Calculated properties

With PET-OMat-S (machine-learned potential), we obtain for PbGe₄S₅ in I4/mmm a volume of the unit cell of 446.4 Å³ and a number of atoms in the cell of 20.
Calculations on Pt₄CsSi₄ in I4/m with r²SCAN+rVV10 yield a volume of the unit cell of 335.2 Å³ and a number of atoms in the cell of 18.
With r²SCAN, we obtain for Zr₃C₂ in Fddd a volume of the unit cell of 1259 Å³ and a number of atoms in the cell of 80.
With DFT-LDA, we obtain for CuAgO in Cmme a volume of the unit cell (Z = 4) of 168.3 Å³.
Calculations on Pd₃Co₅ in P3m1 with MACE-MPA-0 (machine-learned potential) yield a volume of the unit cell of 102.2 Å³, a number of formula units Z of 1 and a volume per atom of 12.78 Å³.
Calculations on CoIr₅Sc₂B₂ in P4/mbm with GGA-PBE yield a volume of the unit cell of 267.8 Å³, a number of formula units Z of 2 and a volume per atom of 13.39 Å³.
Calculations on AlGa₃InAs₂Sb₃ in Cm with GGA-PBEsol yield a volume of the unit cell of 543.1 Å³ and a number of formula units Z of 2.
Calculations on Co₉Fe₂InN₃ in P3̄m1 with r²SCAN yield a volume of the unit cell of 159.0 Å³ and a number of atoms in the cell of 15.
With r²SCAN, we obtain for Ga₂Ni₂Si in C2/m a volume of the unit cell of 130.1 Å³ and a number of formula units Z of 2.
Calculations on ordered KGeAs₀.₅Sb₀.₂₅P₀.₂₅ in Cm with r²SCAN yield a volume of the unit cell of 670.8 Å³ and a number of atoms in the cell of 24.
With r²SCAN, we obtain for Ag₂Pt₇La₃ in R3̄m a volume of the unit cell (hexagonal axes, Z = 3) of 710.3 Å³.
With BEEF-vdW, we obtain for TiZrHfTeO₅ in P1 a volume of the unit cell (9 atoms) of 168.0 Å³ and a volume per atom of 18.67 Å³.
Calculations on SbBiSeTe₂ in R3m with DFT-LDA yield a volume of the unit cell (hexagonal axes) of 455.2 Å³ and a number of atoms in the cell of 15.
Calculations on wolframite indium orthotantalate with HSE yield a volume of the unit cell (12 atoms) of 144.7 Å³.
Calculations on VWO5 in Amm2 with GGA-PBEsol yield a volume of the unit cell of 174.2 Å³ and a number of formula units Z of 2.
Calculations on PtRhTi in P6₃/mmc with r²SCAN yield a volume of the unit cell of 88.41 Å³, a number of formula units Z of 2 and a volume per atom of 14.73 Å³.